| formula | symmetry | functional | result |
|---|---|---|---|
| PtO | P42/mmc | PBEsol | cell volume V 50.71 Å³; number of formula units Z 2 |
| Sn$_{3}$Si$_{2}$C$_{3}$ | #42 | MACE-MPA-0 (machine-learned potential) | cell volume V (32 atoms) 546.5 Å³ |
| HfAu | P4/nmm | PBE+D3 | cell volume V 76.12 Å³; number of formula units Z 2 |
| Ga$_{6}$AsSb$_{5}$ | #156 | SevenNet-0 (machine-learned potential) | cell volume V 347.5 Å³; number of formula units Z 1 |
| He$_{2}$NiO$_{2}$ | #166 | r2SCAN+rVV10 | cell volume V (hexagonal axes, 45 atoms) 567.0 Å³ |
| Cs$_{2}$SI$_{3}$ClBr$_{2}$ | #42 | r2SCAN | cell volume V (Z = 4) 1386 Å³ |
| Ca$_{2}$FeVO$_{6}$ | #12 | PBE+U | cell volume V 225.4 Å³; number of atoms in the cell 20 |
| BaSrSc$_{8}$Ru$_{6}$Sb$_{2}$ | #99 | r2SCAN | cell volume V 388.1 Å³; number of formula units Z 1; volume per atom 21.56 Å³ |
| AuYS2 | P3m1 | r2SCAN | cell volume V (4 atoms) 97.61 Å³; volume per atom 24.40 Å³ |
| ScZnGa2 | P4/mmm | r2SCAN | cell volume V (Z = 1) 65.96 Å³; volume per atom 16.49 Å³ |
| HgS | #194 | PBEsol | cell volume V (4 atoms) 83.78 Å³ |
| SnSi$_{2}$Ge$_{3}$ | #31 | SevenNet-l3i5 (machine-learned potential) | cell volume V (Z = 2) 290.5 Å³ |